When In5AlSb6 [Immm] is calculated with PET-OMat-S (machine-learned potential), the volume of the conventional unit cell (24 atoms) is 672.4 Å³.

We ran PBEsol on LaThB4C2 [R-3m] and found that its unit cell volume (hexagonal axes) is 887.8 Å³, its number of atoms in the cell is 72 and its volume per atom is 12.33 Å³.

We ran PET-OMat-S (machine-learned potential) on WN (tungsten mononitride) [P63/mmc] and found that its unit cell volume is 40.81 Å³ and its number of formula units Z is 2.

We ran r2SCAN on SrCu4S3 [Cmcm] and found that its unit cell volume (32 atoms) is 545.9 Å³.